perovskite calcium zirconium sulfide | DFT-r2SCAN | wavenumber of the highest-lying longitudinal polar phonon: 397 cm⁻¹